DFT results

compound & space group & system & theory & remark & result & experiment \\
\hline
CsSc2Br6 & C2/m & - & r2SCAN+rVV10 & - & atomic volume 36.8 Å³/atom & - \\
CuPd4Mg2Sb & R-3m & - & r2SCAN meta-GGA & - & elastic tensor component C11 200 GPa; elastic tensor component C12 97.5 GPa; elastic tensor component C13 85.3 GPa; elastic tensor component C33 199 GPa; elastic tensor component C44 27.2 GPa; elastic tensor component C14 -31.1 GPa & - \\
NaAgTe2O7 & Imma & - & r2SCAN meta-GGA & - & mean interatomic distance between sodium and its 2 nearest neighbouring atoms 2.314 angstrom & - \\
InZnSc2 & P4/mmm & +4.5% shear strain between [100] and [001] & r2SCAN meta-GGA & - & lowest q = 0 optical phonon frequency ν_opt (minus sign if imaginary) 106.8 cm^-1 & - \\
hafnium titanate & P-1 & point defect H_i & DD-RSH-CAM & further charges may be stable & zero-phonon line for hole capture in charge state 0 3.95 eV; d_FC (hole capture, initial charge state 0) 1.01 eV; average phonon energy for hole capture in charge state 0 84 meV; lower-bound estimate of the Huang–Rhys parameter S for hole trapping in charge state 0 12.1 & - \\
LaBa2SbO6 & R-3 & - & r2SCAN+U, at the ground state's structure & - & estimated E_C − E_5d(Ce³⁺) 0.09 eV & - \\
AlGaBaTe4 & P4/nbm & vanadium substitutional on Ga & r2SCAN+rVV10 with HSE06 band edges & - & ZPL of the conduction-band-to-defect transition (initial charge state +1) 1.31 eV; lattice relaxation energy for electron capture by the +1 charge state 0.22 eV; mean phonon energy E_ph for capture of an electron by the +1 charge state 21 meV; lower limit on the Huang–Rhys factor for electron capture by a center of charge +1 10.7; classical electron capture barrier for charge state +1 1.33 eV; emission peak energy for radiative electron capture in charge state +1 1.09 eV & - \\
HgCd5Te6 & P3m1 & - & DFT (PBEsol) & - & bulk modulus 41 GPa & - \\
a-Si0.66Zn0.34O1.66 & - & - & r2SCAN+rVV10 & a learned potential made the glass & density ρ 2.99 g/cc & - \\
BaSrMgSb2 & Cmc21 & electrons & HSE06+SOC & - & S (900 K, doping 1e+18 cm⁻³) -494 μV/K; S (900 K, doping 1e+19 cm⁻³) -322 μV/K; S (900 K, doping 1e+20 cm⁻³) -146 μV/K & - \\
ZnHgSeS & R3m & holes & HSE06+SOC & - & S (900 K, doping 1e+18 cm⁻³) 688 μV/K; S (900 K, doping 1e+19 cm⁻³) 492 μV/K; S (900 K, doping 1e+20 cm⁻³) 300 μV/K; S (900 K, doping 1e+21 cm⁻³) 137 μV/K & - \\
GaMnNd3S7 & P63 & - & HSE06 hybrid DFT & 4f levels left out & calculated band gap 2.84 eV & - \\
Pb2BeMgAs4 & I-4 & - & BEEF-vdW & - & atomic volume 27.4 Å³/atom & - \\
amorphous Si72H23N5 at 2.150 g/cm³ & - & - & r2SCAN+rVV10 & a learned potential made the glass & ε_∞ 12.4; static dielectric constant ε_0 14.0 & - \\
WO3(001) on B6O(01-12) & - & - & r2SCAN+rVV10 & - & work of separation 1.53 J/m2; d_min (film–substrate) 1.40 angstrom; interfacial dipole 0.45 eV & - \\
Bi2Ge3Te6 & R3m & - & HSE06+SOC & - & intrinsic electron or hole concentration at 300 K 2.9e+19 cm⁻³; intrinsic electron or hole concentration at 600 K 8.7e+19 cm⁻³; intrinsic electron or hole concentration at 900 K 1.7e+20 cm⁻³ & - \\
potassium trichlorocuprate(I) & Pnma & - & r2SCAN+rVV10 & - & largest phonon frequency in the Brillouin zone 245 cm^-1; frequency of the highest longitudinal optical (LO) mode at the Γ point 245 cm^-1; average phonon frequency 132 cm^-1; Debye temperature Θ_D based on the mean phonon frequency ⟨ω⟩ 254 K; widest gap in the phonon density of states 0 cm^-1; zero-point vibrational energy (ZPVE) 24.6 meV/atom & - \\
Sn3AgCa2 & Cm & - & r2SCAN meta-GGA & - & density of states at the Fermi level with spin-orbit coupling 0.40 per eV per atom & - \\
SnBe2SiAs4 & I-4 & - & DFT (PBEsol) & - & lowest q = 0 optical phonon frequency ν_opt (minus sign if imaginary) 90.54 cm^-1 & - \\
HgMg2Se3 & Cc & electrons in the conduction band & HSE06+SOC & - & maximum S²σ/τ at 300 K 1.7 ×10¹⁰ W/(m K² s); maximum S²σ/τ at 600 K 4.6 ×10¹⁰ W/(m K² s); maximum S²σ/τ at 900 K 8.2 ×10¹⁰ W/(m K² s) & - \\
YbSrH2Cl2 & P4mm & - & r2SCAN meta-GGA & - & absolute value of the nuclear quadrupole coupling constant of hydrogen 0.0028 MHz; highest ν_NQR(H) 0.0022 MHz & - \\
SnIn11 & P6/mmm & - & r2SCAN meta-GGA & - & Sn 5p orbital occupancy per atom 2.2; band center ε_5p − E_F of occupied Sn states -2.86 eV & - \\
Ga2CaCl8 & C2/m & - & r2SCAN+rVV10 shifted to the HSE06 gap & - & index of refraction along b at a wavelength of 589 nm 1.69; RI at 589 nm (23° from the c axis) 1.71; refractive index at 589 nm in a direction 14° from the a axis 1.74 & - \\
C16H8F2N2S2 & P21/c & - & rVV10 & - & electron effective mass 2.19 m_e & - \\
Pd6ScCa & P4/mmm & - & r2SCAN meta-GGA & - & Sc 3d orbital occupancy per atom 1.7; band center ε_3d − E_F of occupied Sc states -2.69 eV; Pd 4d orbital occupancy per atom 9.4; band center ε_4d − E_F of occupied Pd states -2.50 eV & - \\
Ir3NiMg2Si4 & P-4m2 & Ir-193 Mossbauer data & r2SCAN meta-GGA & - & site-averaged isomer shift δ_IS (rel. to Ir metal) 1.19 mm/s & - \\
zinc telluride & F-43m & -1.6% uniaxial strain along [111] & DFT-LDA & - & calculated E_g^dir 1.247 eV & unstrained ZnTe (F-43m): band gap = 2.2 eV (approximate) \\
GaPt3La2Ge4 & P-4m2 & - & r2SCAN meta-GGA & - & abs. cross section per particle volume (small sphere in water, 400–700 nm) 16 μm²/μm³; abs. cross section per particle volume (small sphere in water, 700–1350 nm) 6.7 μm²/μm³ & - \\
Y4Se3O4 & Amm2 & - & OFR2 & - & orientationally averaged effective hole mass (harmonic average) 0.205 m_e & - \\
Mn2LiRb3Cl8 & P-3m1 & - & r2SCAN+U+rVV10 & - & Mn–Cl nearest-neighbor distance 2.30 angstrom; Li–Cl nearest-neighbor distance 2.55 angstrom; Rb–Cl nearest-neighbor distance 3.10 angstrom & - \\
Y6Ge3S14 & P3 & - & r2SCAN+SOC & The undoped crystal's own electrons and holes change the coefficient by 10 μV/K or more up to 10¹⁸ per cm³ at 900 K, and the second set's often at heavier doping and lower temperature too. Those values hang on the gap, and on giving electrons and holes the same relaxation time. r2SCAN usually makes a gap too narrow. HSE06 gives these bands a gap of 1.98 eV; The holes are so heavy that they may hop rather than move in bands, which the calculation assumes & Seebeck coefficient at zero doping and T = 900 K -634 μV/K & - \\
Na3CuCO7P & P21/m & - & HSE06 hybrid DFT & - & maximum absolute local magnetic moment on Cu (atomic-sphere integration) 0.77 μ_B & - \\